| compound | symmetry | method | result |
|---|---|---|---|
| O3W | Pm-3m, no. 221 | DFT-PBE | volume of the conventional unit cell 56.34 Å³; number of formula units Z 1 |
| MoS2Se2W | R3m, no. 160 | CHGNet 0.3.0+D3(BJ) (machine-learned potential) | volume of the conventional unit cell (hexagonal axes) 335.3 Å³; number of formula units Z 3 |